According to r2SCAN, Au₃MgBa₄ (Pmm2) has an imaginary part of the interband dielectric function at 3 eV of 4.0 and an imaginary part of the interband dielectric function at 5 eV of 4.8. At the r2SCAN level, IrMn₅ (Cmmm) shows an imaginary part of the interband dielectric function at 3 eV of 20 and an imaginary part of the interband dielectric function at 5 eV of 8.2. At the r2SCAN level, MnCo5 (Cmmm) shows an imaginary part of the interband dielectric function at 3 eV of 16 and an imaginary part of the interband dielectric function at 5 eV of 5.6. At the r2SCAN level, Ag₃Ca₄Li (Pmm2) shows an imaginary part of the interband dielectric function at 3 eV of 2.2 and an imaginary part of the interband dielectric function at 5 eV of 2.5. According to r2SCAN, Al₂MgLa₄ (R-3m) has an imaginary part of the interband dielectric function at 0.5 eV of 46, an imaginary part of the interband dielectric function at 0.75 eV of 43, an imaginary part of the interband dielectric function at 1 eV of 33, an imaginary part of the interband dielectric function at 1.25 eV of 28, an imaginary part of the interband dielectric function at 1.5 eV of 30 and an imaginary part of the interband dielectric function at 2 eV of 20. At the r2SCAN level, AlPt₈ (I4/mmm) shows an imaginary part of the interband dielectric function at 3 eV of 12 and an imaginary part of the interband dielectric function at 5 eV of 5.4. At the r2SCAN level, Sn₂Au₇Ag₃ (P2/m) shows an imaginary part of the interband dielectric function at 3 eV of 5.6 and an imaginary part of the interband dielectric function at 5 eV of 4.2. At the r2SCAN level, CuNiSi (P6₃/mmc) shows an imaginary part of the interband dielectric function at 3 eV of 11 and an imaginary part of the interband dielectric function at 5 eV of 8.5. According to r2SCAN, Sc5ZrRu6 (Immm) has an imaginary part of the interband dielectric function at 3 eV of 14 and an imaginary part of the interband dielectric function at 5 eV of 12. At the r2SCAN level, TiAuSi2 (Cmcm) shows an imaginary part of the interband dielectric function at 3 eV of 15 and an imaginary part of the interband dielectric function at 5 eV of 10. According to r2SCAN, SrCaLa2Rh (P4/mmm) has an imaginary part of the interband dielectric function at 3 eV of 8.4 and an imaginary part of the interband dielectric function at 5 eV of 3.8. At the r2SCAN+rVV10 level, Bi₃AuBa (Pmn2₁) shows an imaginary part of the interband dielectric function at 3 eV of 13 and an imaginary part of the interband dielectric function at 5 eV of 5.8. At the r2SCAN level, Pt₇MgSb₂P₂ (I4/mmm) shows an imaginary part of the interband dielectric function at 3 eV of 13 and an imaginary part of the interband dielectric function at 5 eV of 5.9. At the r2SCAN level, Ni6ZnGa5 (Cmmm) shows an imaginary part of the interband dielectric function at 0.5 eV of 8.3, an imaginary part of the interband dielectric function at 0.75 eV of 2.8, an imaginary part of the interband dielectric function at 1 eV of 2.8, an imaginary part of the interband dielectric function at 1.25 eV of 4.7, an imaginary part of the interband dielectric function at 1.5 eV of 6.1 and an imaginary part of the interband dielectric function at 2 eV of 8.4. According to r2SCAN, CuRh₅Y₂B₂ (P4/mbm) has an imaginary part of the interband dielectric function at 3 eV of 13 and an imaginary part of the interband dielectric function at 5 eV of 10. At the r2SCAN level, In₃Au₂AgY₂Ba (Amm2) shows an imaginary part of the interband dielectric function at 3 eV of 13 and an imaginary part of the interband dielectric function at 5 eV of 4.4. According to r2SCAN, Pt₅Ni₅W₂ (C2/m) has an imaginary part of the interband dielectric function at 3 eV of 21 and an imaginary part of the interband dielectric function at 5 eV of 7.5. According to r2SCAN, InAuRuLa₂ (P2₁/m) has an imaginary part of the interband dielectric function at 3 eV of 14 and an imaginary part of the interband dielectric function at 5 eV of 8.1. According to r2SCAN, MgRu5Al6 (Immm) has an imaginary part of the interband dielectric function at 0.5 eV of 21, an imaginary part of the interband dielectric function at 0.75 eV of 26, an imaginary part of the interband dielectric function at 1 eV of 25, an imaginary part of the interband dielectric function at 1.25 eV of 23, an imaginary part of the interband dielectric function at 1.5 eV of 23 and an imaginary part of the interband dielectric function at 2 eV of 20. According to r2SCAN, LaIrAl3 (I4mm) has an imaginary part of the interband dielectric function at 3 eV of 11 and an imaginary part of the interband dielectric function at 5 eV of 9.7. At the r2SCAN level, AgPd₉Hf₂ (P4/mmm) shows an imaginary part of the interband dielectric function at 3 eV of 16 and an imaginary part of the interband dielectric function at 5 eV of 7.7. At the r2SCAN level, Cu₄Dy₃Ge₄ (Immm) shows an imaginary part of the interband dielectric function at 0.5 eV of 36, an imaginary part of the interband dielectric function at 0.75 eV of 21, an imaginary part of the interband dielectric function at 1 eV of 14, an imaginary part of the interband dielectric function at 1.25 eV of 14, an imaginary part of the interband dielectric function at 1.5 eV of 16 and an imaginary part of the interband dielectric function at 2 eV of 18. According to r2SCAN, InAgMg₂ (Pmm2) has an imaginary part of the interband dielectric function at 3 eV of 9.8 and an imaginary part of the interband dielectric function at 5 eV of 1.6. According to r2SCAN, GaPdLa (Pnma) has an imaginary part of the interband dielectric function at 0.5 eV of 67, an imaginary part of the interband dielectric function at 0.75 eV of 69, an imaginary part of the interband dielectric function at 1 eV of 48, an imaginary part of the interband dielectric function at 1.25 eV of 36, an imaginary part of the interband dielectric function at 1.5 eV of 22 and an imaginary part of the interband dielectric function at 2 eV of 16.